Computed values

formula  symmetry  system  measured  method  remark  result
Ag2SiO3  P2_12_12_1, #19  aluminum-for-silicon substitution (Al_Si)  -  r²SCAN with HSE06 band edges  further charges may be stable  transition level above valence band (0/-1) 0.79 eV; transition level below conduction band (0/-1) 1.22 eV
Sc6CoIn2  P-62m, #189  -  -  r²SCAN  -  net moment 0.33 μB/atom
Ca5Ga2Al  I4/mcm, #140  -  -  r²SCAN  -  field gradient Vzz (Ga) -7.36 ×10²¹ V/m²; field gradient's asymmetry (Ga) 0.21; quadrupole coupling size (Ga) 30.4 MHz; highest NQR line (Ga) 15.3 MHz; field gradient Vzz (Al) 0.45 ×10²¹ V/m²; field gradient's asymmetry (Al) 0.00
non-crystalline HfO2-Ta2O5-MgO-Al2O3 (molar ratio 59:13.9:20.5:6.6)  -  -  -  r²SCAN+rVV10  a learned potential made the glass  electronic dielectric constant 4.06; static dielectric constant 18.1
Pt2NiAgCo8  P2/m  -1% uniaxial strain along [010]  -  HSE06  -  net moment 1.52 μB/atom
Mg6TiO8  Fm-3m  at 600 K  -  r²SCAN  -  median free path (heat carriers) 16 nm; median speed (heat carriers) 5.3 km/s; median lifetime (heat carriers) 2.9 ps
YbTc2O8  P-3m1, #164  -  -  r²SCAN+rVV10  -  plasma frequency 0.70 eV; rms Fermi velocity 0.90 ×10⁵ m/s; resistivity times mean free path 133 ×10⁻¹⁶ Ω m²; lowest plasma frequency 0.59 eV; highest plasma frequency 0.75 eV; resistivity times mean free path along best axis 128 ×10⁻¹⁶ Ω m²
YbAgSb  Pnma, #62  -  -  r²SCAN  -  permittivity at 633 nm (ε1) 16; permittivity at 633 nm (ε2) 9.9
Y2Pd5Au  Pbam, #55  -  -  r²SCAN  -  electrons per atom (filled shells, Y 4d) 2.0; band centre from the Fermi level (filled shells, Y 4d) -3.05 eV; electrons per atom (filled shells, Pd 4d) 9.3; band centre from the Fermi level (filled shells, Pd 4d) -2.85 eV; electrons per atom (filled shells, Au 5d) 9.6; band centre from the Fermi level (filled shells, Au 5d) -4.82 eV
BaZnZr2N4  Cmcm  holes  -  r²SCAN+SOC  The undoped crystal's own electrons and holes change the coefficient by 10 μV/K or more up to 10¹⁹ per cm³ at 900 K, and the second set's often at heavier doping and lower temperature too. Those values hang on the gap, and on giving electrons and holes the same relaxation time. r2SCAN usually makes a gap too narrow. HSE06 gives these bands a gap of 1.49 eV  highest power factor over relaxation time (300 K) 11 ×10¹⁰ W/(m K² s); highest power factor over relaxation time (600 K) 23 ×10¹⁰ W/(m K² s); highest power factor over relaxation time (900 K) 33 ×10¹⁰ W/(m K² s)
Ag4Ga2Al3  P3m1, #156  -  -  r²SCAN  -  electrons per atom (filled shells, Ag 4d) 9.8; band centre from the Fermi level (filled shells, Ag 4d) -5.38 eV; electrons per atom (filled shells, Ga 4s) 1.3; band centre from the Fermi level (filled shells, Ga 4s) -5.45 eV; electrons per atom (filled shells, Ga 4p) 2.0; band centre from the Fermi level (filled shells, Ga 4p) -4.19 eV
CdAs2  I4122  -0.75% uniaxial strain along [110]  unstrained CdAs2 (tetragonal, I4122): a = 7.954, c = 4.678 Å (300 K), density 5.88 g/cm³  HSE06  -  lattice constant a 8.031 Å; lattice constant c 4.719 Å; density 5.723 g/cm³; mean distance to the nearest neighbour 2.530 Å; shortest distance from As to its first shell of neighbours 2.433 Å; longest distance from As to its first shell of neighbours 2.726 Å
NaTmBr4  P2/m, #10  -  -  r²SCAN+rVV10  -  electron mass within layers 0.70 m_e; electron density of states mass 2.8 m_e; effective density of conduction states at 300 K 1.2e+20 per cm³; distance to the next conduction band 1.43 eV; hole mass 2.0 m_e; hole mass within layers 2.5 m_e
BaNdMn2O5  P4/mmm, #123  -  -  r²SCAN+U  -  mean Bader charge (Ba) 1.57 e; mean Bader charge (Nd) 2.19 e; mean Bader charge (Mn) 1.57 e; mean Bader charge (O) -1.38 e
K2CaCd2O4  C2/m, #12  -  -  r²SCAN  -  mean electron mass 0.52 m_e
InGa3AlSb5  Cm, #8  uniaxially strained by -1.5% along [1-100]  -  r²SCAN  -  volume 30.0 Å³/atom
Ce3Y5N8  R-3m, #166  -  -  r²SCAN  -  electrons per atom (filled shells, N 2p) 4.1; band centre from the Fermi level (filled shells, N 2p) -3.02 eV
PdBi2/1L BiOI  -  -  -  r²SCAN+rVV10  -  unrelaxed work of separation 0.288 J/m²; spacing 3.67 Å; work function of the contact 3.81 eV; change of vacuum level on adding the sheet 0.526 eV
AgAl2AsSe2  I-4m2  -  -  HSE06  -  theoretical least direct gap 1.89 eV
Mg2ZnMoN4  I-42m  at 300 K  -  r²SCAN  -  lattice thermal conductivity (a) 30 W/(m K); lattice thermal conductivity (b) 30 W/(m K); lattice thermal conductivity (c) 22 W/(m K)
HfIrGa  P-62m, #189  -  -  r²SCAN  -  shear modulus 82 GPa; Young's modulus 215 GPa
TiGeO4  P2_1/c, #14  fluorine-for-oxygen substitution (F_O), 4e (0.16, 0.19, 0.36), under optimal growth conditions for forming this defect  -  r²SCAN with HSE06 band edges  further charges may be stable  formation energy with Fermi level in mid gap -0.75 eV
(001)-oriented TiIrGe surface  Pnma, #62  7.3 Å thick layer  -  r²SCAN  -  surface energy 2.17 J/m2
ErMn2O5  Pbam  -  -  r²SCAN+U  -  rms displacement at 298 K (O, a) 0.076 Å; rms displacement at 298 K (O, b) 0.071 Å; rms displacement at 298 K (O, c) 0.064 Å